Calculated properties

1. Li₂ZnSi₂Te₂Se₄ in Fdd2, No. 43: r2SCANh conventional cell volume (Z = 8) 2254 Å³
2. Sn in Fm-3m: GGA-PBEsol volume of the unit cell (4 atoms) 105.7 Å³
3. ZrN in P63/mmc: DFT-LDA cell volume V (Z = 2) 46.61 Å³
4. YAl₂B₂₈ in P1, No. 1: r²SCAN unit cell volume 495.4 Å³, number of atoms in the cell 62
5. cubic Ca₂Si: GGA-PBEsol volume of the conventional unit cell 358.9 Å³, number of atoms in the cell 12
6. NbFeCoSi in F-43m: optB88-vdW volume of the conventional unit cell 203.4 Å³, number of atoms in the cell 16
7. Al₃InP₂O₁₀ in P1, No. 1: GGA-PBEsol conventional cell volume (16 atoms) 165.0 Å³, volume per atom 10.31 Å³
8. Sr₄RhO₆ in R3̄c, No. 167: r²SCAN conventional cell volume (hexagonal axes, Z = 6) 970.9 Å³
9. CoTiCl6 in R-3: HSE unit-cell volume (hexagonal axes) 536.5 Å³, number of formula units Z 3
10. BaIn₂O₄ in P2₁/c, No. 14: BEEF-vdW cell volume V 869.7 Å³, number of atoms in the cell 56, volume per atom 15.53 Å³
11. 1T-SnSe₂: PBE+D3(BJ) cell volume V 76.80 Å³, number of formula units Z 1
12. CdMnTe2 in R3m: GGA-PBE (remark: not the ground state) unit cell volume (hexagonal axes, 12 atoms) 408.3 Å³
13. LaYRu₄Sb₄ in C2/m, No. 12: GGA-PBE unit-cell volume (20 atoms) 435.8 Å³, volume per atom 21.79 Å³
14. Ag2CdSnSe2Te2 in Fmm2: PET-MAD-S 1.6 (machine-learned potential) cell volume (Z = 4) 989.2 Å³
15. NiSe₂ in P3̄m1, No. 164: r2SCAN+D3(BJ) volume of the conventional unit cell 53.89 Å³, number of formula units Z 1, volume per atom 17.96 Å³
16. TaNb₅N₆ in P6̄2m, No. 189: r2SCAN+D3(BJ) unit-cell volume 126.4 Å³, number of formula units Z 1, volume per atom 10.53 Å³
17. In3AlP2Sb2 in Amm2: GGA-PBEsol cell volume 453.8 Å³, number of formula units Z 2, volume per atom 28.36 Å³
18. SrHCl in P4/nmm, No. 129: WC cell volume (Z = 2) 113.9 Å³, volume per atom 18.99 Å³
19. α-quartz-type GaAsO₄: HSE unit cell volume (Z = 3) 257.6 Å³, volume per atom 14.31 Å³
20. Ru₂Si₃ in Pbcn, No. 60: r2SCANh unit cell volume (40 atoms) 542.8 Å³
21. Ru3Co6Cu5 in P3m1: PET-OMat-S (machine-learned potential) cell volume V 167.7 Å³, number of formula units Z 1
22. Nb₂GaC in R3m, No. 160: GGA-PBEsol conventional cell volume (hexagonal axes, Z = 3) 169.6 Å³, volume per atom 14.14 Å³
23. CsAuCl4 in C2/c: rev-vdW-DF2 unit cell volume 751.2 Å³, number of formula units Z 4
24. HfAu₃ in R3̄m, No. 166: r²SCAN volume of the conventional unit cell (hexagonal axes) 221.9 Å³, number of atoms in the cell 12, volume per atom 18.49 Å³
25. Cu₂Si₂O₅ in I2₁2₁2₁, No. 24: r2SCAN+U+rVV10 cell volume 557.6 Å³, number of formula units Z 4, volume per atom 15.49 Å³
26. Na2O in Fm-3m: r2SCAN0 cell volume V (12 atoms) 162.4 Å³
27. Zr₄ZnCdN in P1̄, No. 2: MACE-MPA-0 (machine-learned potential) cell volume (Z = 2) 260.2 Å³
28. orthorhombic La₂TiO₅: r²SCAN conventional cell volume 495.7 Å³, number of formula units Z 4
29. PbGeSn₂Se₃Te in Amm2, No. 38: DFT-LDA volume of the unit cell 408.3 Å³, number of atoms in the cell 16, volume per atom 25.52 Å³
30. α-CdP₂: r²SCAN unit cell volume (Z = 4) 280.7 Å³, volume per atom 23.39 Å³
31. BeEr₃CrS₇ in P6₃, No. 173: GGA-PBE volume of the conventional unit cell (Z = 2) 468.7 Å³
32. TaRu₃ in I4/mmm, No. 139: MACE-MPA-0 (machine-learned potential) cell volume V (8 atoms) 118.4 Å³